r2SCAN run on Ca2MgPd3Ge4 in #115 finished: stiffness coefficient c11 = 112 GPa, stiffness coefficient c12 = 57.1 GPa, stiffness coefficient c13 = 81.6 GPa, stiffness coefficient c33 = 124 GPa, stiffness coefficient c44 = 32.1 GPa, stiffness coefficient c66 = 25.3 GPa